Computed values

According to r2SCAN+U, hexagonal CrO₂Sn (P6₃/mmc, no. 194) (at 300 K) has a third-order force as a percentage of the second-order force for classical thermal displacements of 16, a percent 4-phonon contribution to τ⁻¹ of heat-carrying phonons of 12 and an off-diagonal contribution to lattice thermal conductivity in percent of 1.
According to r2SCAN+U, Mg2MnHfO6 (R3) (at 600 K) has a third-order force as a percentage of the second-order force for classical thermal displacements of 20, a percent 4-phonon contribution to τ⁻¹ of heat-carrying phonons of 6 and an off-diagonal contribution to lattice thermal conductivity in percent of 12.
According to r2SCAN, rhombohedral O₃PdZn (R3̄, no. 148) (at 600 K) has a third-order force as a percentage of the second-order force for classical thermal displacements of 19, a percent 4-phonon contribution to τ⁻¹ of heat-carrying phonons of 20 and an off-diagonal contribution to lattice thermal conductivity in percent of 7.
According to r2SCAN, monoclinic KP₂S₇V (C2, no. 5) (at 300 K) has a third-order force as a percentage of the second-order force for classical thermal displacements of 17, a percent 4-phonon contribution to τ⁻¹ of heat-carrying phonons of 30 and an off-diagonal contribution to lattice thermal conductivity in percent of 38.